Calculated properties

We ran r2SCAN+D3(BJ) on dichlorodifluoromethane (CCl2F2) (Fdd2, #43) and found that its unit cell volume (40 atoms) is 781.3 Å³.

We ran DFT-r2SCAN on lead zirconate (PbZrO3) (I4/m, #87) and found that its cell volume (40 atoms) is 693.2 Å³.

When wurtzite cadmium telluride is calculated with bond-order (force field), the volume of the unit cell (Z = 2) is 136.4 Å³.

When GaGeNaS3Se (P1, #1) is calculated with DFT-r2SCAN, the unit cell volume is 175.8 Å³ and the number of formula units Z is 1.

We ran PET-MAD-S 1.6 (machine-learned potential) on Co2NF (P-4m2) and found that its conventional cell volume (Z = 1) is 39.00 Å³.

When Na2O6RuSb (R-3, #148) is calculated with DFT-r2SCAN, the volume of the unit cell (hexagonal axes) is 756.6 Å³ and the number of formula units Z is 6.

We ran PET-OMat-S (machine-learned potential) on Ru5Ni (Pmn21) and found that its unit cell volume (Z = 2) is 160.3 Å³.

We ran DFT-PBEsol on chalcopyrite lithium gallium telluride and found that its volume of the conventional unit cell is 468.8 Å³, its number of formula units Z is 4 and its volume per atom is 29.30 Å³.

When BeNTa3 (Cmcm, #63) is calculated with DFT-r2SCAN, the volume of the unit cell (Z = 4) is 262.6 Å³ and the volume per atom is 13.13 Å³.

When CuSbSe (Pmn21) is calculated with DFT-PBEsol, the volume of the unit cell is 124.1 Å³, the number of atoms in the cell is 6 and the volume per atom is 20.68 Å³.

When K3As4OBr2Cl4F7 (P1) is calculated with DFT-HSE06, the volume of the conventional unit cell (Z = 1) is 570.4 Å³.

When AlBBeO4 (P21, #4) is calculated with DFT-HSE06, the cell volume V is 132.7 Å³, the number of formula units Z is 2 and the volume per atom is 9.480 Å³.